With HSE06 + spin-orbit coupling, we obtain for BaP4Te2 (space group Pnma, No. 62) a σ/τ (undoped, 900 K) of 0.00027 ×10¹⁸ per Ω m s.
Calculations on double perovskite Ba2ZnUO6 with r²SCAN + spin-orbit coupling yield a σ/τ (undoped, 900 K) of 0.0014 ×10¹⁸ per Ω m s.